formula & symmetry & system & functional & remark & S (300 K, doping 1e+18 cm⁻³) [μV/K] & S (300 K, doping 1e+19 cm⁻³) [μV/K] & S (300 K, doping 1e+20 cm⁻³) [μV/K] & S (300 K, doping 1e+21 cm⁻³) [μV/K] \\
\hline
AuRhS$_{2}$ & R-3m, No. 166 & CB electrons & r2SCAN + spin-orbit coupling & The undoped crystal's own electrons and holes change the coefficient by 10 μV/K or more up to 10¹⁹ per cm³ at 900 K, and the second set's often at heavier doping and lower temperature too. Those values hang on the gap, and on giving electrons and holes the same relaxation time. r2SCAN usually makes a gap too narrow. HSE06 gives these bands a gap of 1.53 eV & -528 & -332 & -151 & -43 \\
Bi(SO$_{4}$)F & C2/m, No. 12 & CB electrons & r2SCAN + spin-orbit coupling & - & -576 & -378 & -190 & -55 \\
ScInS$_{2}$ & R3m, No. 160 & CB electrons & r2SCAN + spin-orbit coupling & The undoped crystal's own electrons and holes change the coefficient by 10 μV/K or more up to 10¹⁸ per cm³ at 600 K and up to 10¹⁹ at 900 K, and the second set's often at heavier doping and lower temperature too. Those values hang on the gap, and on giving electrons and holes the same relaxation time. r2SCAN usually makes a gap too narrow. HSE06 gives these bands a gap of 0.88 eV & -525 & -329 & -148 & -52 \\
MgCdO$_{2}$ & R-3m, No. 166 & holes & HSE06 + spin-orbit coupling & - & 781 & 583 & 385 & 193 \\